First-principles data

MACE-MPA-0 (machine-learned potential) predicts that orthorhombic Nb4Mo3Ni (Pmmm) has a volume of the unit cell of 131.5 Å³ and a number of formula units Z of 1.
OFR2 predicts that In4AsP3 (Pm-3m) has a volume of the unit cell of 168.4 Å³ and a number of formula units Z of 1.
PET-OMat-S (machine-learned potential) predicts that tetragonal CoNi2Cu2 (I4/mmm) has a volume of the unit cell of 111.9 Å³ and a number of formula units Z of 2.
PET-MAD-S 1.6 (machine-learned potential) gives triclinic SnGeSe2Te2 (P1) a volume of the unit cell of 199.8 Å³ and a number of atoms in the cell of 6.
SevenNet-0 (machine-learned potential) gives monoclinic Mg3CdZn2Te6 (Pm) a volume of the unit cell (Z = 1) of 396.7 Å³ and a volume per atom of 33.06 Å³.
DFT (LDA) predicts that Hf4GeC2S (P-6m2) has a volume of the unit cell of 117.8 Å³, a number of formula units Z of 1 and a volume per atom of 14.72 Å³.
DFT-PBEsol predicts that trigonal PbSn (P3m1) has a volume of the unit cell (6 atoms) of 184.2 Å³ and a volume per atom of 30.69 Å³.
PET-OMAD-S (machine-learned potential) gives Cu2Sn2Te3 (P21/c) a volume of the unit cell (14 atoms) of 336.2 Å³ and a volume per atom of 24.01 Å³.
DFT-PBEsol gives hexagonal Ag3Y2In3 (P-6m2) a volume of the unit cell of 190.7 Å³ and a number of atoms in the cell of 8.
DFT-r2SCAN predicts that tetragonal Cu4MgO3 (P-42c) has a volume of the unit cell (16 atoms) of 215.5 Å³.
DFT-PBE gives cubic IrAl3 (Pm-3m) a volume of the unit cell of 57.92 Å³ and a number of atoms in the cell of 4.
r2SCAN+rVV10 gives orthorhombic InGaTeS2 (Cmc21) a volume of the unit cell (20 atoms) of 508.8 Å³ and a volume per atom of 25.44 Å³.
MACE-MPA-0 (machine-learned potential) predicts that CrBO3 (R-3c) has a volume of the unit cell (hexagonal axes, 30 atoms) of 270.2 Å³ and a volume per atom of 9.008 Å³.
DFT-HSE06 predicts that hexagonal PtCu15 (P-6m2) has a volume of the unit cell of 196.4 Å³ and a number of atoms in the cell of 16.
PET-OMat-S (machine-learned potential) predicts that orthorhombic MgSiAsP (I212121) has a volume of the unit cell of 361.1 Å³, a number of formula units Z of 4 and a volume per atom of 22.57 Å³.
DFT-PBEsol gives orthorhombic CaMn2C2 (Fddd) a volume of the unit cell of 450.4 Å³, a number of formula units Z of 8 and a volume per atom of 11.26 Å³.
DFT-r2SCAN predicts that hexagonal InNb6Te8 (P-6) has a volume of the unit cell (Z = 1) of 371.7 Å³ and a volume per atom of 24.78 Å³.
r2SCANh predicts that Sr24ZrSn3O32 (Pm-3m) has a volume of the unit cell of 1035 Å³, a number of atoms in the cell of 60 and a volume per atom of 17.25 Å³.
DFT-PBE predicts that monoclinic ordered Zr0.5Ti0.5O2 (P2/c) has a volume of the unit cell of 157.8 Å³, a number of atoms in the cell of 12 and a volume per atom of 13.15 Å³.
r2SCAN-L gives monoclinic CaAlSiN3 (Cc) a volume of the unit cell (24 atoms) of 279.6 Å³.
EAM (force field) gives Ti (Im-3m) a volume of the unit cell of 35.67 Å³ and a number of atoms in the cell of 2.
DFT-HSE06 gives tetragonal AuAlTe2 (I-42d) a volume of the unit cell (16 atoms) of 479.4 Å³.
DFT-r2SCAN predicts that Sr3Ga3Si2 (Cmcm) has a volume of the unit cell of 818.9 Å³ and a number of formula units Z of 4.
vdW-DF3-opt2 gives monoclinic AsSI (C2/m) a volume of the unit cell (12 atoms) of 328.2 Å³.
vdW-DF-cx gives CdHgPBr (Pmm2) a volume of the unit cell of 117.3 Å³ and a number of formula units Z of 1.
DFT-r2SCAN predicts that orthorhombic ordered Hf3Sn0.125Si1.875 (Imm2) has a volume of the unit cell of 1456 Å³, a number of atoms in the cell of 80 and a volume per atom of 18.20 Å³.
DFT (LDA) gives orthorhombic ordered ZnSe0.25Te0.75 (Pmm2) a volume of the unit cell of 207.1 Å³, a number of atoms in the cell of 8 and a volume per atom of 25.89 Å³.
DFT-r2SCAN predicts that URuAl5 (P4/mmm) (remark: not the ground state; doubtful) has a volume of the unit cell of 127.0 Å³, a number of atoms in the cell of 7 and a volume per atom of 18.15 Å³.
HSE12s gives hexagonal AgCu2Sn2 (P-6m2) a volume of the unit cell of 99.75 Å³ and a number of formula units Z of 1.
DFT-r2SCAN predicts that hexagonal Rh3BSb (P63/m) has a volume of the unit cell (20 atoms) of 286.8 Å³.
DFT-PBEsol gives rhombohedral Zr3NbC4 (R-3m) a volume of the unit cell (hexagonal axes, 24 atoms) of 294.3 Å³.
r2SCAN+rVV10 gives trigonal BaBPO5 (P3221) a volume of the unit cell (24 atoms) of 304.3 Å³.